Computed values

## ZnGeAsP [I2$_{1}$2$_{1}$2$_{1}$, no. 24]
r²SCAN with spin–orbit coupling results
remark: The undoped crystal's own electrons and holes change the coefficient by 10 μV/K or more up to 10¹⁸ per cm³ at 900 K, and the second set's often at heavier doping and lower temperature too. Those values hang on the gap, and on giving electrons and holes the same relaxation time. r2SCAN usually makes a gap too narrow. HSE06 gives these bands a gap of 1.60 eV
intrinsic a-axis conductivity normalised by the relaxation time τ at 600 K: 0.00010 ×10¹⁸ per Ω m s
intrinsic a-axis conductivity normalised by the relaxation time τ at 900 K: 0.0095 ×10¹⁸ per Ω m s
b-axis electrical conductivity per relaxation time σ/τ of the undoped material at 600 K: 0.00010 ×10¹⁸ per Ω m s
b-axis electrical conductivity per relaxation time σ/τ of the undoped material at 900 K: 0.0093 ×10¹⁸ per Ω m s
σ$_{c}$/τ (undoped, 600 K): 0.00010 ×10¹⁸ per Ω m s
σ$_{c}$/τ (undoped, 900 K): 0.0096 ×10¹⁸ per Ω m s